{"formula": "CoIn6", "sg": "#123", "xc": "PBEsol+DMFT", "electronic specific-heat coefficient γ [mJ/(mol K²)]": 13.440}
{"formula": "NiCr2GeO6", "sg": "#146", "xc": "r²SCAN+U", "vibrational entropy S_vib at T = 50 K [J/(mol K)]": 3, "vibrational entropy S_vib at T = 100 K [J/(mol K)]": 21, "vibrational entropy S_vib at T = 200 K [J/(mol K)]": 81, "vibrational entropy S_vib at T = 298 K [J/(mol K)]": 143, "vibrational entropy S_vib at T = 600 K [J/(mol K)]": 287, "vibrational entropy S_vib at T = 1000 K [J/(mol K)]": 407}
{"formula": "La2YAg", "sg": "P4mm", "xc": "DFT (r2SCAN)", "convex hull distance ΔE_hull [meV/atom]": 14, "cohesive energy (E_coh) [eV atom⁻¹]": 3.86, "Fermi-level density of states [per eV per atom]": 0.84, "Sommerfeld constant without mass enhancement [mJ/(mol K²)]": 7.96, "density [g/cc]": 6.31}
{"formula": "Ni3GaGe3", "sg": "R-3", "xc": "DFT (r2SCAN)", "convex hull distance ΔE_hull [meV/atom]": 110, "cohesive energy (E_coh) [eV atom⁻¹]": 4.23, "Fermi-level density of states [per eV per atom]": 0.24, "Sommerfeld constant without mass enhancement [mJ/(mol K²)]": 3.92, "density [g/cc]": 7.62}
{"formula": "Ti5CN4", "sg": "#166", "xc": "DFT (r2SCAN)", "vibrational entropy S_vib at T = 50 K [J/(mol K)]": 2, "vibrational entropy S_vib at T = 100 K [J/(mol K)]": 20, "vibrational entropy S_vib at T = 200 K [J/(mol K)]": 83, "vibrational entropy S_vib at T = 298 K [J/(mol K)]": 146, "vibrational entropy S_vib at T = 600 K [J/(mol K)]": 292, "vibrational entropy S_vib at T = 1000 K [J/(mol K)]": 412}
{"formula": "YCo4Sn", "sg": "#65", "xc": "PBEsol+DMFT", "electronic specific-heat coefficient γ [mJ/(mol K²)]": 102.90}
{"formula": "Ti2MoIr", "sg": "#225", "xc": "DFT (r2SCAN)", "convex hull distance ΔE_hull [meV/atom]": 0.0, "cohesive energy (E_coh) [eV atom⁻¹]": 6.21, "Fermi-level density of states [per eV per atom]": 0.94, "Sommerfeld constant without mass enhancement [mJ/(mol K²)]": 8.84, "density [g/cc]": 10.59, "ΔE_f with SOC [eV atom⁻¹]": -0.685}
{"formula": "Mo2RhPt6", "sg": "#12", "xc": "DFT (r2SCAN)", "convex hull distance ΔE_hull [meV/atom]": 14, "cohesive energy (E_coh) [eV atom⁻¹]": 5.93, "Fermi-level density of states [per eV per atom]": 0.75, "Sommerfeld constant without mass enhancement [mJ/(mol K²)]": 15.84, "density [g/cc]": 18, "ΔE_f with SOC [eV atom⁻¹]": -0.278}
{"formula": "Ca3Ir2C", "sg": "#15", "xc": "DFT (r2SCAN)", "convex hull distance ΔE_hull [meV/atom]": 0.0, "cohesive energy (E_coh) [eV atom⁻¹]": 5.10, "Fermi-level density of states [per eV per atom]": 0.53, "Sommerfeld constant without mass enhancement [mJ/(mol K²)]": 7.56, "density [g/cc]": 6.70, "ΔE_f with SOC [eV atom⁻¹]": -0.407}
{"formula": "BiScO4", "sg": "#65", "xc": "a learned potential, quasi-harmonic to first order, at constant pressure, without any electrons' part, on a structure that the potential relaxed and DFT didn't", "molar heat capacity C_p at 300 K using a machine-learning force field [J/(mol K)]": 114.6}
{"formula": "Y2Pd12Ga7", "sg": "#147", "xc": "DFT (r2SCAN)", "convex hull distance ΔE_hull [meV/atom]": 38, "cohesive energy (E_coh) [eV atom⁻¹]": 4.43, "Fermi-level density of states [per eV per atom]": 0.44, "Sommerfeld constant without mass enhancement [mJ/(mol K²)]": 21.8, "density [g/cc]": 9.29}
{"formula": "Ti3Ni2Rh", "sg": "#123", "xc": "DFT (r2SCAN)", "convex hull distance ΔE_hull [meV/atom]": 66, "cohesive energy (E_coh) [eV atom⁻¹]": 5.29, "Fermi-level density of states [per eV per atom]": 0.85, "Sommerfeld constant without mass enhancement [mJ/(mol K²)]": 12.06, "density [g/cc]": 7.24}